Computed values

| Formula | Space group | System | experiment | Method | Remark | Result |
|---|---|---|---|---|---|---|
| Ba2SiSe4 | P2_1/m, No. 11 | Si-site vacancy | - | HSE06 | - | transition level above valence band (+2/+1) 0.65 eV; transition level below conduction band (+2/+1) 2.60 eV; transition level above valence band (+1/0) 0.82 eV; transition level below conduction band (+1/0) 2.43 eV; transition level above valence band (0/-2) 1.44 eV; transition level below conduction band (0/-2) 1.81 eV |
| Sr2OI2 | Ibam, No. 72 | calculated at 300 K | - | r2SCAN+rVV10 | - | median free path (heat carriers) 3.5 nm; median speed (heat carriers) 1.6 km/s; median lifetime (heat carriers) 2.7 ps |
| Fr3OsF7 (francium osmium fluoride) | P4/mbm, No. 127 | - | - | r2SCAN | - | mean Bader basin volume (Fr) 39.2 Å³; mean Bader basin volume (Os) 11.7 Å³; mean Bader basin volume (F) 15.9 Å³ |
| RbNa2BO3 | Pmmn | O vacancy, site 4f at 0.54 0.25 0.66 | - | r2SCAN with HSE06 band edges | further charges may be stable | emission width at 300 K (hole capture at charge 0) 0.80 eV |
| film of P4/mmm CoPt(001) on Cmcm tin selenide (010) | - | - | - | r2SCAN+rVV10 with HSE06 band edges | this method failed a lab check: a barrier's change between two metals on one substrate | electron barrier 0.120 eV; hole barrier 0.369 eV |
| In2Ru2O7 (indium ruthenium oxide) | Fd-3m, No. 227 | - | - | r2SCAN | - | bulk modulus 211 GPa |
| CoAl2TeO8 | Cmmm, No. 65 | - | - | r2SCAN+U | - | elastic constant (C11) 617 GPa; elastic constant (C12) 36.1 GPa; elastic constant (C13) 111 GPa; elastic constant (C22) 353 GPa; elastic constant (C23) 155 GPa; elastic constant (C33) 525 GPa |
| LaYRh2 intermetallic | P4/mmm, No. 123 | - | - | r2SCAN | - | field gradient Vzz (Rh) 2.27 ×10²¹ V/m²; field gradient's asymmetry (Rh) 0.00 |
| CsSnSe3 (cesium tin selenide) | P-1, No. 2 | As on the Se site, 2i position, fractional coordinates 0.19, 0.62, 0.61 | - | r2SCAN+rVV10 with HSE06 band edges | - | emission width at 300 K (hole capture at charge -1) 0.33 eV |
| ordered Mg0.5Zn0.5O | Pmmn, No. 59 | - | - | MACE-MPA-0 (machine-learned potential) | - | volume 9.9 Å³ per atom |
| CaIrO3-type alumina | Cmcm, No. 63 | - | Al2O3 (phase not stated): static permittivity = 9.4 (ceramic, 293 K) | r2SCAN0 | - | static permittivity 41.7 |
| CoAu2AgIn intermetallic | P3m1, No. 156 | - | - | MACE-MPA-0 (machine-learned potential) | without LO-TO splitting | top optical phonon 187 cm⁻¹ |